Calculations on rhombohedral Pb$_{2}$ScNbO$_{6}$ (R3) with HSE06 yield a volume of the conventional unit cell (hexagonal axes) of 409.5 Å³, a number of atoms in the cell of 30 and a volume per atom of 13.65 Å³.
With PBEsol, we obtain for Ca1 H6 Mg2 (P4/mmm) a volume of the conventional unit cell (9 atoms) of 104.6 Å³ and a volume per atom of 11.62 Å³.
With r²SCAN+D3(BJ), we obtain for Hf3 Pt1 S8 (P$\bar{3}$m1) a volume of the conventional unit cell (Z = 1) of 255.5 Å³.
Calculations on O8 Pt1 Sn3 (Pmn2$_{1}$) with r²SCAN+rVV10 yield a volume of the conventional unit cell of 279.6 Å³ and a number of formula units Z of 2.